DFT results

crystal; space group; functional; result
C14H14N4S6; P-1; r2SCAN+D3(BJ); "volume of the conventional unit cell 431.4 Å³; number of atoms in the cell 38"
ZrTiH2; Pmmm; DFT (PBEsol); "volume of the conventional unit cell 44.91 Å³; number of formula units Z 1"
AgNbO3 (silver niobium oxide); Pm-3m; HSE06 hybrid DFT; volume of the conventional unit cell (Z = 1) 61.65 Å³
W3Au; Pm-3n; AM05; volume of the conventional unit cell (Z = 2) 126.1 Å³
Mg3IrO6; R-3; r2SCAN meta-GGA; "volume of the conventional unit cell (hexagonal axes, Z = 6) 649.2 Å³; volume per atom 10.82 Å³"
TeSe5; P2; optB86b-vdW; "volume of the conventional unit cell 159.0 Å³; number of formula units Z 1"
Sc2FeAlC; P4/mmm; MACE-MPA-0 (machine-learned potential); volume of the conventional unit cell (5 atoms) 75.10 Å³
ScAlO3 (scandium aluminate); R3c; r2SCAN+D3(BJ); "volume of the conventional unit cell (hexagonal axes) 289.6 Å³; number of formula units Z 6"
Fe2CoMn; P4/mmm; PET-OMat-S (machine-learned potential); volume of the conventional unit cell (Z = 1) 45.18 Å³
Au2Al; Pnma; PET-OMat-S (machine-learned potential); volume of the conventional unit cell (12 atoms) 202.6 Å³
NaScGeO4; I-4; SCAN+rVV10; "volume of the conventional unit cell 220.0 Å³; number of formula units Z 2"
VAg4; Fmmm; SevenNet-0 (machine-learned potential); volume of the conventional unit cell (20 atoms) 338.7 Å³
RuCoNi; P3m1; DFT (PBEsol); "volume of the conventional unit cell 34.60 Å³; number of atoms in the cell 3"
Ge2AsTe; R-3m; r2SCAN+rVV10; "volume of the conventional unit cell (hexagonal axes, Z = 3) 266.8 Å³; volume per atom 22.23 Å³"
LiBaScS3; Cmcm; r2SCAN meta-GGA; "volume of the conventional unit cell (Z = 4) 522.0 Å³; volume per atom 21.75 Å³"
Ni3CuZn4; P4/mmm; r2SCAN meta-GGA; volume of the conventional unit cell (8 atoms) 94.40 Å³